First-principles data

PBEsol+DMFT predicts that rhombohedral intermetallic SrCaRh<sub>3</sub>Mg (space group R3m) has an electronic specific-heat coefficient γ of 8.070 mJ/(mol K²).